Simulation summary

Ca$_{6}$PdIn$_{3}$ [P2$_{1}$/m, No. 11]; r²SCAN; energy above hull 53 meV/atom; cohesive energy 2.88 eV/atom; states at Fermi level 0.46 per eV per atom; unenhanced Sommerfeld coefficient 10.7 mJ/(mol K²); density 3.98 g/cm³
YScGa4 [Immm]; r²SCAN; energy above hull 40 meV/atom; cohesive energy 3.91 eV/atom; states at Fermi level 0.40 per eV per atom; unenhanced Sommerfeld coefficient 5.58 mJ/(mol K²); density 5.80 g/cm³